compound & space group & case & theory & remark & result \\
\hline
Hf$_2$Se$_3$Te & P3m1, No. 156 & - & HSE06+D3(BJ) & - & lowest optical phonon at the zone centre (negative if imaginary) 27.29 cm⁻¹ \\
ScTiZr$_6$Cu$_4$ & I4mm, No. 107 & +2.4% biaxial strain in the (001) plane & DFT-r2SCAN & - & lowest optical phonon at the zone centre (negative if imaginary) 64.87 cm⁻¹ \\
Y$_2$PdAg & Fm$\bar{3}$m, No. 225 & - & DFT-r2SCAN & - & lowest optical phonon at the zone centre (negative if imaginary) 55.37 cm⁻¹ \\
Nb$_4$C$_2$SiSn & P$\bar{6}$m2, No. 187 & - & PET-OMAD-S (machine-learned potential) & - & lowest optical phonon at the zone centre (negative if imaginary) 85.06 cm⁻¹ \\
PtPbAsO$_6$ & P312, No. 149 & - & DFT-HSE06 & - & lowest optical phonon at the zone centre (negative if imaginary) 103.6 cm⁻¹ \\
CaCu4In & F-43m & +1.5% uniaxial strain along [001] & HSE03 & - & lowest optical phonon at the zone centre (negative if imaginary) 95.32 cm⁻¹ \\
CaRh$_2$ZnSi & I4mm, No. 107 & at 5 GPa & DFT-PBEsol & - & lowest optical phonon at the zone centre (negative if imaginary) 138.9 cm⁻¹ \\
Ti$_3$MoCo$_2$ & Fmm2, No. 42 & - & PET-OMat-S (machine-learned potential) & - & lowest optical phonon at the zone centre (negative if imaginary) 114.9 cm⁻¹ \\
4H hexagonal metallic silver & - & +2% biaxial strain in the (0001) plane & GFN1-xTB (tight binding) & - & lowest optical phonon at the zone centre (negative if imaginary) 53.01 cm⁻¹ \\
Cd$_2$Ge$_2$BiAs$_3$ & C2, No. 5 & - & DFT-PBEsol & - & lowest optical phonon at the zone centre (negative if imaginary) 30.40 cm⁻¹ \\
BaZnPb$_2$ & I4/mmm, No. 139 & - & MACE-MPA-0 (machine-learned potential) & - & lowest optical phonon at the zone centre (negative if imaginary) -30.33 cm⁻¹ \\
HfPdGeSi & Pmn2$_1$, No. 31 & - & DFT-PBEsol & - & lowest optical phonon at the zone centre (negative if imaginary) 76.34 cm⁻¹ \\
KInO$_2$ & Pna2$_1$, No. 33 & - & DFT-PBEsol & - & lowest optical phonon at the zone centre (negative if imaginary) 72.78 cm⁻¹; mean electronic relative permittivity 3.696; long-wavelength refractive index (mean over directions) 1.922 \\
BaAl$_2$TiO$_6$ & R$\bar{3}$, No. 148 & - & rigid-ion Morse (force field) & - & lowest optical phonon at the zone centre (negative if imaginary) 77.40 cm⁻¹ \\
silicon(IV) selenide & I$\bar{4}$2d, No. 122 & at 1.5 GPa & PET-OMAD-S (machine-learned potential) & - & lowest optical phonon at the zone centre (negative if imaginary) 70.56 cm⁻¹; mean lattice thermal conductivity at 300 K 3.829 W/(m K); lattice thermal conductivity across the c axis at 300 K 3.313 W/(m K); lattice thermal conductivity along the c axis at 300 K 4.859 W/(m K); mean lattice thermal conductivity at 300 K with a single isotope of each element 3.963 W/(m K) \\
MgCd$_2$WN$_4$ & I$\bar{4}$2m, No. 121 & - & PET-MAD-S 1.6 (machine-learned potential) & - & lowest optical phonon at the zone centre (negative if imaginary) 114.6 cm⁻¹; mean lattice thermal conductivity at 300 K 19.70 W/(m K); lattice thermal conductivity across the c axis at 300 K 19.80 W/(m K); lattice thermal conductivity along the c axis at 300 K 19.48 W/(m K); mean lattice thermal conductivity at 300 K with a single isotope of each element 20.51 W/(m K) \\
Co$_4$PtNi & P6/mmm, No. 191 & at 3 GPa & PET-OMat-S (machine-learned potential) & - & lowest optical phonon at the zone centre (negative if imaginary) 83.73 cm⁻¹ \\
Y$_6$SnSiC$_2$ & Fm$\bar{3}$m, No. 225 & - & DFT-r2SCAN & - & lowest optical phonon at the zone centre (negative if imaginary) 43.96 cm⁻¹ \\
RbNa$_2$SbO$_4$ & I$\bar{4}$2m, No. 121 & +3% biaxial strain in the (001) plane, other dimensions held & DFT-PBEsol & - & lowest optical phonon at the zone centre (negative if imaginary) 85.27 cm⁻¹; mean electronic relative permittivity 2.863; long-wavelength refractive index (mean over directions) 1.692; birefringence (extraordinary less ordinary index) 0.017 \\
Ba2NiHg & R3m & - & DFT-r2SCAN & - & lowest optical phonon at the zone centre (negative if imaginary) 42.64 cm⁻¹ \\
SrAgBi & P-6m2 & - & PET-OMat-S (machine-learned potential) & - & lowest optical phonon at the zone centre (negative if imaginary) 27.64 cm⁻¹ \\
SrZrSb & I4/mmm & - & DFT-PBEsol & - & lowest optical phonon at the zone centre (negative if imaginary) 77.27 cm⁻¹ \\
HfCu3 & Pm-3m & on the lattice of VCu3 & optB88-vdW & - & lowest optical phonon at the zone centre (negative if imaginary) 83.83 cm⁻¹ \\
tungsten(IV) telluride & R3m, No. 160 & - & r2SCAN+rVV10 & - & lowest optical phonon at the zone centre (negative if imaginary) 124.7 cm⁻¹; mean lattice thermal conductivity at 300 K 18.57 W/(m K); lattice thermal conductivity across the c axis at 300 K 26.98 W/(m K); mean lattice thermal conductivity at 300 K with a single isotope of each element 19.13 W/(m K) \\
Al$_7$As$_2$Sb$_5$ & R3m, No. 160 & - & DFT-PBEsol & - & lowest optical phonon at the zone centre (negative if imaginary) 30.54 cm⁻¹; mean lattice thermal conductivity at 300 K 23.73 W/(m K); lattice thermal conductivity across the c axis at 300 K 26.13 W/(m K); lattice thermal conductivity along the c axis at 300 K 18.92 W/(m K); mean lattice thermal conductivity at 300 K with a single isotope of each element 24.05 W/(m K) \\
Ni$_2$CuSn & I4/mmm, No. 139 & +1% biaxial strain in the (001) plane & PET-MAD-S 1.6 (machine-learned potential) & - & lowest optical phonon at the zone centre (negative if imaginary) 141.8 cm⁻¹ \\
MgHg$_3$RhNi & C2/m, No. 12 & - & DFT-PBEsol & - & lowest optical phonon at the zone centre (negative if imaginary) 26.80 cm⁻¹ \\
MgMnCo$_2$ & P4/mmm, No. 123 & - & HSE03 & doubtful: it relaxed to a cell whose proportions differ from the given one's by over 8% & lowest optical phonon at the zone centre (negative if imaginary) 143.1 cm⁻¹ \\
Cd2HgZn3Te6 & P3m1 & - & MACE-MPA-0+D3(BJ) (machine-learned potential) & - & lowest optical phonon at the zone centre (negative if imaginary) 17.04 cm⁻¹ \\
YPt3B2 & P6/mmm & - & DFT-PBEsol & - & lowest optical phonon at the zone centre (negative if imaginary) -72.96 cm⁻¹ \\
MgHfAu2 & Fm-3m & on the lattice of MgHfPd2 & DFT-r2SCAN & - & lowest optical phonon at the zone centre (negative if imaginary) 85.82 cm⁻¹ \\
Mg$_4$ZnS$_2$Se$_3$ & Imm2, No. 44 & +1.5% biaxial strain in the (001) plane, other dimensions held & DFT-r2SCAN & - & lowest optical phonon at the zone centre (negative if imaginary) 55.63 cm⁻¹; mean electronic relative permittivity 4.385; long-wavelength refractive index (mean over directions) 2.094 \\